Computed values

PtPdCa4 (No. 15) by r²SCAN => states at Fermi level with spin-orbit coupling 0.41 per eV per atom
CuPd5Sc6 (No. 71) by r²SCAN => permittivity at 633 nm (ε1) -5.1, permittivity at 633 nm (ε2) 5.7
FeAs2O6 (No. 12) by r2SCAN+U and HSE06 => static dielectric constant 10.4
C14H11CrNO2 (No. 2) by r2SCAN+rVV10 => electron density of states mass 9.3 m_e, effective density of conduction states at 300 K 7.1e+20 per cm³, distance to the next conduction band 0.02 eV, hole mass 29 m_e, hole density of states mass 16 m_e, effective density of valence states at 300 K 1.6e+21 per cm³
GaHg2CuS4 (No. 82), antisite copper on the mercury sublattice, Wyckoff site 2b, x = 0, y = 0, z = 0.5, growth conditions minimizing the defect formation energy by r2SCAN with HSE06 band edges => formation energy with Fermi level at valence band top (charge 0) 0.72 eV, formation energy with Fermi level at valence band top (charge -1) 0.83 eV
Ni2PdCo (No. 156), (11-20) face, film 3.9 angstroms in thickness by EAM (force field) => surface energy 1.94 J/m²
Fe3GaSb2 (P6/mmm) by HSE => net magnetic moment 0.00 μB per atom
Ni2Co3Fe2 (No. 12) by GGA-PBEsol (remark: without LO-TO splitting) => highest zone-center phonon frequency 283 cm⁻¹